First-principles data

Within PET-MAD corrected by r2SCAN, by thermodynamic integration, Cu5Be3Zn2 (P4/mmm) is found to have a melting point of 953 K, a heat of fusion by a potential corrected by DFT of 126 kJ/mol and a solid-to-liquid volume change predicted by a DFT-corrected ML potential of 4.6 %.
TiAl2 (I4_1/amd, No. 141) was studied in PET-MAD corrected by r2SCAN, by thermodynamic integration, where its melting point equals 1866 K, its heat of fusion by a potential corrected by DFT equals 92.7 kJ/mol and its solid-to-liquid volume change predicted by a DFT-corrected ML potential equals 8.5 %.
Sc2Nb3Si4 (Pnma, No. 62) was studied in PET-MAD corrected by r2SCAN, by thermodynamic integration, where its melting point equals 2450 K, its heat of fusion by a potential corrected by DFT equals 465.3 kJ/mol and its solid-to-liquid volume change predicted by a DFT-corrected ML potential equals 7.8 %.
Measurements on YAl2 (Fd-3m) find a melting point of 1455 °C (congruent). cubic Laves phase YAl2 was studied in PET-MAD corrected by r2SCAN, by thermodynamic integration, where its melting point equals 1850 K, its heat of fusion by a potential corrected by DFT equals 91.8 kJ/mol and its solid-to-liquid volume change predicted by a DFT-corrected ML potential equals 12.4 %.